Computed values

Q: What does DFT (LDA) give for rhombohedral CrCl3 in R-3?
A: The unit-cell volume (hexagonal axes, Z = 6) is 478.9 Å³.

Task: estimate the DFT-HSE06 result for indium tantalate (InTaO₄) in No. 63.
Answer: unit-cell volume (24 atoms) 358.9 Å³

Q: What does DFT-PBEsol give for Zn₂GeSe₄ in No. 122?
A: The unit-cell volume is 643.3 Å³ and the number of formula units Z is 4.

Task: estimate the DFT-HSE06 result for Hf2Ti2CN2 in Imm2.
Answer: unit-cell volume 172.2 Å³ and number of formula units Z 2

Q: What does r²SCAN+rVV10 give for C₁₅H₁₅NO₂ in No. 2?
A: The unit-cell volume is 563.0 Å³ and the number of atoms in the cell is 66.

Task: estimate the r²SCAN+D4 result for Cd8S4Se3Te in Pm.
Answer: unit-cell volume (16 atoms) 439.3 Å³ and volume per atom 27.46 Å³

Q: What does DFT-PBEsol give for VFe2Co in P4/mmm (remark: doubtful)?
A: The unit-cell volume (Z = 1) is 44.58 Å³.

Task: estimate the DFT-r2SCAN result for CaBC5 in C2.
Answer: unit-cell volume 151.1 Å³ and number of atoms in the cell 14

Task: estimate the WC result for HfZr₂TiO₈ in No. 21.
Answer: unit-cell volume 322.8 Å³, number of atoms in the cell 24 and volume per atom 13.45 Å³

Task: estimate the DFT-r2SCAN result for CuMn₂Cr₂O₈ in No. 12.
Answer: unit-cell volume 257.1 Å³ and number of atoms in the cell 26

Q: What does r²SCAN+rVV10 give for AlB2-type BaGa₂?
A: The unit-cell volume (3 atoms) is 85.29 Å³.

Task: estimate the DFT-r2SCAN result for Cu₂HfSe₃ in No. 11.
Answer: unit-cell volume 255.5 Å³ and number of formula units Z 2

Q: What does r²SCAN+rVV10 give for SrSb₂ in No. 11?
A: The unit-cell volume (6 atoms) is 191.4 Å³.

Q: What does DFT-r2SCAN give for CsMnSb₂ in No. 139?
A: The unit-cell volume is 563.5 Å³ and the number of atoms in the cell is 16.

Task: estimate the DFT-r2SCAN result for NaBa₄SiS₄ in No. 82.
Answer: unit-cell volume 2538 Å³ and number of atoms in the cell 80

Q: What does DFT-PBEsol give for CaYPd₄Ga₂ in No. 187?
A: The unit-cell volume is 147.7 Å³, the number of atoms in the cell is 8 and the volume per atom is 18.46 Å³.

Q: What does SevenNet-l3i5+D3(BJ) (machine-learned potential) give for P2O3 in Fd-3m?
A: The unit-cell volume is 1375 Å³, the number of formula units Z is 16 and the volume per atom is 17.19 Å³.

Task: estimate the DFT-PBEsol result for Sc₃Sn in No. 194.
Answer: unit-cell volume 176.0 Å³, number of formula units Z 2 and volume per atom 22.00 Å³

Task: estimate the DFT-r2SCAN result for ScZr2InN in P4/mmm.
Answer: unit-cell volume 90.30 Å³ and number of atoms in the cell 5

Q: What does DFT-r2SCAN give for C15 HfZn₂?
A: The unit-cell volume (Z = 8) is 386.0 Å³ and the volume per atom is 16.08 Å³.

Task: estimate the DFT-r2SCAN result for Fe6Al2N in P4/mmm (remark: doubtful).
Answer: unit-cell volume 103.4 Å³, number of formula units Z 1 and volume per atom 11.49 Å³

Q: What does DFT-PBEsol give for anti-Ruddlesden-Popper Sr4Sb2O in I4/mmm?
A: The unit-cell volume (14 atoms) is 417.3 Å³ and the volume per atom is 29.81 Å³.

Q: What does DFT-r2SCAN give for Ca₃Zn₃BiSb₂H₃ in No. 146?
A: The unit-cell volume (hexagonal axes) is 719.4 Å³ and the number of formula units Z is 3.

Task: estimate the HSE06+D3 result for enargite-type Cu₃SbS₄.
Answer: unit-cell volume 300.3 Å³ and number of atoms in the cell 16

Task: estimate the PET-OMAD-S (machine-learned potential) result for BaLaRu₂Ge₂ in No. 99.
Answer: unit-cell volume 138.6 Å³, number of atoms in the cell 6 and volume per atom 23.10 Å³

Task: estimate the DFT-r2SCAN result for Fe₅Ge₂ in No. 185.
Answer: unit-cell volume (Z = 6) 532.6 Å³

Task: estimate the DFT-r2SCAN result for YCoSi3 in Cmcm.
Answer: unit-cell volume 311.4 Å³, number of formula units Z 4 and volume per atom 15.57 Å³

Q: What does DFT-PBE give for InBAs₂ in No. 115?
A: The unit-cell volume (Z = 1) is 83.48 Å³.

Q: What does DFT-PBEsol give for alpha-MoSi2 in I4/mmm?
A: The unit-cell volume (Z = 2) is 79.74 Å³.

Task: estimate the r²SCAN+rVV10 result for Ba₂In₃PaTe₆ in No. 12.
Answer: unit-cell volume 915.1 Å³ and number of formula units Z 2

Task: estimate the DFT-r2SCAN result for ScBiS₃ in No. 161.
Answer: unit-cell volume (hexagonal axes, 30 atoms) 719.9 Å³

Q: What does DFT (LDA) give for Ni in Fm-3m?
A: The unit-cell volume is 40.12 Å³ and the number of atoms in the cell is 4.